tetragonal KNaSmTaO₅ in P4/nmm, No. 129, Ta-site Ti by HSE06 (remark: further charges may be stable; 4f levels left out) → transition level ε(+/−) measured from the VBM 1.16 eV, transition level ε(+/−) measured down from the CBM 3.92 eV
BaPdPt in Imma by r2SCAN → spectral position of the reflectivity minimum 410 nm, dip reflectivity R_dip 39 %